- AuNi4S8 (space group F-43m), Mössbauer signal from 197Au nuclei: DFT (r2SCAN) QS(Au) 0.00 mm/s
- InAuPtMg (space group F-43m), Mössbauer signal from 197Au nuclei: DFT (r2SCAN) QS(Au) 0.00 mm/s
- AuScGe (space group F-43m), Mössbauer signal from 197Au nuclei: DFT (r2SCAN) QS(Au) 0.00 mm/s